First-principles data

Formula & Symmetry & Method & Conventional cell volume (8 atoms) [Å³] \\
\hline
CdMoN2 & P63mc & r2SCANh & 94.16 \\